La2NiInSb4 in P-4m2; PET-OMat-S (machine-learned potential); conventional cell volume: 210.6 Å³; number of formula units Z: 1
AgSc2AlO5 in P3m1; rev-vdW-DF2; conventional cell volume: 109.1 Å³; number of formula units Z: 1; volume per atom: 12.12 Å³
NaPdO6I in P312; DFT (r2SCAN); conventional cell volume: 116.0 Å³; number of atoms in the cell: 9; volume per atom: 12.89 Å³
tetragonal Fe2B; r2SCAN+D3; conventional cell volume (12 atoms): 108.5 Å³
Ta4N5 in I4/m; DFT (r2SCAN); conventional cell volume (18 atoms): 201.1 Å³
Ru6CoAg in Pm-3; DFT (PBEsol); conventional cell volume: 109.5 Å³; number of atoms in the cell: 8
Ba2MgCd3As4 in P-4m2; HSE06+D3; conventional cell volume: 247.0 Å³; number of atoms in the cell: 10
CI2Se4 in Pna21; HSE06+D3; conventional cell volume (Z = 4): 893.1 Å³; volume per atom: 31.90 Å³
NaAuICl in R3m; DFT (r2SCAN); conventional cell volume (hexagonal axes): 409.3 Å³; number of atoms in the cell: 12; volume per atom: 34.11 Å³
W4Al3InO16 in P-1; CHGNet 0.3.0 (machine-learned potential); conventional cell volume (24 atoms): 269.5 Å³
Mg3Hg2Te5 in R3m; hybrid DFT (HSE06); conventional cell volume (hexagonal axes): 1032 Å³; number of atoms in the cell: 30
HfPo4Te in Cmcm; r2SCAN+D4; conventional cell volume: 884.2 Å³; number of formula units Z: 4
NiCo2IrSe8 in P2/m; DFT (r2SCAN); conventional cell volume: 219.6 Å³; number of atoms in the cell: 12
Ru2VSi in Fm-3m; DFT (PBE); conventional cell volume (Z = 4): 208.8 Å³
ScAgGe in P-62m; PET-OMat-S (machine-learned potential); conventional cell volume: 168.5 Å³; number of formula units Z: 3
Cs2UO2Cl4 in C2/m; SevenNet-0+D3(BJ) (machine-learned potential); conventional cell volume (Z = 2): 531.0 Å³
YGeBi in Cmcm; DFT (PBEsol); conventional cell volume: 296.3 Å³; number of atoms in the cell: 12; volume per atom: 24.70 Å³
Ca2Sn4Se3S3 in P2/m; hybrid DFT (HSE06); conventional cell volume: 311.2 Å³; number of formula units Z: 1; volume per atom: 25.93 Å³
TiW6Ga in Amm2; DFT (r2SCAN); conventional cell volume (16 atoms): 252.6 Å³; volume per atom: 15.79 Å³
ScGa2N3 in P3m1; DFT (PBE); conventional cell volume: 152.7 Å³; number of atoms in the cell: 12
BaAgZn in P63/mmc; DFT (r2SCAN); conventional cell volume (6 atoms): 173.5 Å³; volume per atom: 28.92 Å³
GeIBr in P-3m1; HSE06+D3; conventional cell volume: 188.3 Å³; number of formula units Z: 2
orthorhombic OsB2 in Pmmn; DFT (r2SCAN); conventional cell volume: 54.90 Å³; number of formula units Z: 2
ScZrZn6 in P-6m2; DFT (r2SCAN); conventional cell volume (Z = 1): 128.2 Å³